Within PET-OMat-S (machine-learned potential), trigonal AgCrTe2 (No. 164) is found to have a cell volume V of 96.24 Å³ and a number of formula units Z of 1.